Calculated properties

Ca3Cu2Ga2 (Pbcm); r2SCAN; copper electric field gradient (V_zz) 6.40 ×10²¹ V/m²; Cu quadrupolar asymmetry parameter η_Q 0.14; Cu quadrupolar coupling constant C_Q (absolute value) 34.1 MHz; highest pure quadrupole resonance frequency of copper 17.1 MHz
Ta2WSeS5 (Cm); r2SCAN+rVV10; tantalum electric field gradient (V_zz) -14.8 ×10²¹ V/m²; Ta quadrupolar asymmetry parameter η_Q 0.26; Ta quadrupolar coupling constant C_Q (absolute value) 1136 MHz; highest pure quadrupole resonance frequency of tantalum 242 MHz; tungsten electric field gradient (V_zz) -17.1 ×10²¹ V/m²; W quadrupolar asymmetry parameter η_Q 0.01
Ac4SiS3 (I4/mmm); r2SCAN+rVV10; silicon electric field gradient (V_zz) -0.89 ×10²¹ V/m²; Si quadrupolar asymmetry parameter η_Q 0.00
Na3Tl3NiBr8 (R-3m); r2SCAN+U+rVV10; nickel electric field gradient (V_zz) -0.164 ×10²¹ V/m²; Ni quadrupolar asymmetry parameter η_Q 0.05; Ni quadrupolar coupling constant C_Q (absolute value) 0.642 MHz; highest pure quadrupole resonance frequency of nickel 0.321 MHz
Cu3MnS4 (I-42m); r2SCAN; manganese electric field gradient (V_zz) 0.17 ×10²¹ V/m²; Mn quadrupolar asymmetry parameter η_Q 0.00; Mn quadrupolar coupling constant C_Q (absolute value) 1.38 MHz; highest pure quadrupole resonance frequency of manganese 0.413 MHz; sulfur electric field gradient (V_zz) 0.38 ×10²¹ V/m²; S quadrupolar asymmetry parameter η_Q 0.61
AgAuCl4 (C2/c); r2SCAN+rVV10; silver electric field gradient (V_zz) 3.28 ×10²¹ V/m²; Ag quadrupolar asymmetry parameter η_Q 0.02
Ba3Mn2S7 (I4/mmm); r2SCAN; manganese electric field gradient (V_zz) -0.32 ×10²¹ V/m²; Mn quadrupolar asymmetry parameter η_Q 0.00; Mn quadrupolar coupling constant C_Q (absolute value) 2.54 MHz; highest pure quadrupole resonance frequency of manganese 0.763 MHz
MnCr2NbO8 (Cmmm); r2SCAN+U; manganese electric field gradient (V_zz) 0.81 ×10²¹ V/m²; Mn quadrupolar asymmetry parameter η_Q 0.59; Mn quadrupolar coupling constant C_Q (absolute value) 6.48 MHz; highest pure quadrupole resonance frequency of manganese 1.83 MHz; chromium electric field gradient (V_zz) -4.81 ×10²¹ V/m²; Cr quadrupolar asymmetry parameter η_Q 0.81
Mg2VO2(BO3) (Pbam); r2SCAN+U; vanadium electric field gradient (V_zz) -6.39 ×10²¹ V/m²; V quadrupolar asymmetry parameter η_Q 0.96; V quadrupolar coupling constant C_Q (absolute value) 8.03 MHz; highest pure quadrupole resonance frequency of vanadium 1.55 MHz; boron electric field gradient (V_zz) 2.73 ×10²¹ V/m²; B quadrupolar asymmetry parameter η_Q 0.07
CaLa7Sc8O24 (Pm); r2SCAN; calcium electric field gradient (V_zz) -2.90 ×10²¹ V/m²; Ca quadrupolar asymmetry parameter η_Q 0.07; Ca quadrupolar coupling constant C_Q (absolute value) 2.86 MHz; highest pure quadrupole resonance frequency of calcium 0.612 MHz
BeSnCl4 (Pmn21); r2SCAN+rVV10; beryllium electric field gradient (V_zz) 0.129 ×10²¹ V/m²; Be quadrupolar asymmetry parameter η_Q 0.43; Be quadrupolar coupling constant C_Q (absolute value) 0.164 MHz; highest pure quadrupole resonance frequency of beryllium 0.085 MHz; tin electric field gradient (V_zz) 8.52 ×10²¹ V/m²; Sn quadrupolar asymmetry parameter η_Q 0.37
Mg3HfPd12 (P4/mmm); r2SCAN; hafnium electric field gradient (V_zz) -1.49 ×10²¹ V/m²; Hf quadrupolar asymmetry parameter η_Q 0.00; Hf quadrupolar coupling constant C_Q (absolute value) 122 MHz; highest pure quadrupole resonance frequency of hafnium 26.1 MHz
C16H12BrFO2S (P-1); r2SCAN+rVV10; sulfur electric field gradient (V_zz) -19.7 ×10²¹ V/m²; S quadrupolar asymmetry parameter η_Q 0.16; S quadrupolar coupling constant C_Q (absolute value) 33.0 MHz; highest pure quadrupole resonance frequency of sulfur 16.6 MHz; bromine electric field gradient (V_zz) 72.6 ×10²¹ V/m²; Br quadrupolar asymmetry parameter η_Q 0.08
SrAg2SnSe2S2 (C2); r2SCAN+rVV10; silver electric field gradient (V_zz) -12.7 ×10²¹ V/m²; Ag quadrupolar asymmetry parameter η_Q 0.83; strontium electric field gradient (V_zz) -2.25 ×10²¹ V/m²; Sr quadrupolar asymmetry parameter η_Q 0.03; Sr quadrupolar coupling constant C_Q (absolute value) 16.6 MHz; highest pure quadrupole resonance frequency of strontium 2.76 MHz
SrMn5Cl12 (C2/m); r2SCAN+U+rVV10; strontium electric field gradient (V_zz) 2.71 ×10²¹ V/m²; Sr quadrupolar asymmetry parameter η_Q 0.01; Sr quadrupolar coupling constant C_Q (absolute value) 20.0 MHz; highest pure quadrupole resonance frequency of strontium 3.33 MHz
Y2HfSi2 (P4/mbm); r2SCAN; silicon electric field gradient (V_zz) 2.72 ×10²¹ V/m²; Si quadrupolar asymmetry parameter η_Q 0.16
LaFeTh2N5 (I4/mcm); r2SCAN; lanthanum electric field gradient (V_zz) -6.49 ×10²¹ V/m²; La quadrupolar asymmetry parameter η_Q 0.20; La quadrupolar coupling constant C_Q (absolute value) 32.3 MHz; highest pure quadrupole resonance frequency of lanthanum 6.90 MHz; iron electric field gradient (V_zz) 6.11 ×10²¹ V/m²; Fe quadrupolar asymmetry parameter η_Q 0.28
C13H17NO3S3 (P-1); r2SCAN+rVV10; nitrogen electric field gradient (V_zz) -10.4 ×10²¹ V/m²; N quadrupolar asymmetry parameter η_Q 0.31; N quadrupolar coupling constant C_Q (absolute value) 5.13 MHz; highest pure quadrupole resonance frequency of nitrogen 4.24 MHz
LaY2Fe (Pnma); r2SCAN; lanthanum electric field gradient (V_zz) 19.5 ×10²¹ V/m²; La quadrupolar asymmetry parameter η_Q 0.30; La quadrupolar coupling constant C_Q (absolute value) 97.0 MHz; highest pure quadrupole resonance frequency of lanthanum 20.6 MHz; yttrium electric field gradient (V_zz) -5.32 ×10²¹ V/m²; Y quadrupolar asymmetry parameter η_Q 0.41
Ta4BP (P4/mcc); r2SCAN; tantalum electric field gradient (V_zz) -10.8 ×10²¹ V/m²; Ta quadrupolar asymmetry parameter η_Q 0.63; Ta quadrupolar coupling constant C_Q (absolute value) 827 MHz; highest pure quadrupole resonance frequency of tantalum 170 MHz; boron electric field gradient (V_zz) 1.22 ×10²¹ V/m²; B quadrupolar asymmetry parameter η_Q 0.00
TlMn2SnO6 (P1); r2SCAN+U; thallium electric field gradient (V_zz) 18.1 ×10²¹ V/m²; Tl quadrupolar asymmetry parameter η_Q 0.07; tin electric field gradient (V_zz) 6.33 ×10²¹ V/m²; Sn quadrupolar asymmetry parameter η_Q 0.31
YRhSi (Pnma); r2SCAN; yttrium electric field gradient (V_zz) 3.02 ×10²¹ V/m²; Y quadrupolar asymmetry parameter η_Q 0.64; rhodium electric field gradient (V_zz) 4.85 ×10²¹ V/m²; Rh quadrupolar asymmetry parameter η_Q 0.36; silicon electric field gradient (V_zz) 1.67 ×10²¹ V/m²; Si quadrupolar asymmetry parameter η_Q 0.15
KAc2AlO5 (I4/mcm); r2SCAN; potassium electric field gradient (V_zz) -2.62 ×10²¹ V/m²; K quadrupolar asymmetry parameter η_Q 0.00; K quadrupolar coupling constant C_Q (absolute value) 3.82 MHz; highest pure quadrupole resonance frequency of potassium 1.91 MHz; aluminum electric field gradient (V_zz) -2.15 ×10²¹ V/m²; Al quadrupolar asymmetry parameter η_Q 0.00
CuZn2Ga (P4/mmm); r2SCAN; copper electric field gradient (V_zz) -2.01 ×10²¹ V/m²; Cu quadrupolar asymmetry parameter η_Q 0.00; Cu quadrupolar coupling constant C_Q (absolute value) 10.7 MHz; highest pure quadrupole resonance frequency of copper 5.34 MHz; zinc electric field gradient (V_zz) -4.06 ×10²¹ V/m²; Zn quadrupolar asymmetry parameter η_Q 0.00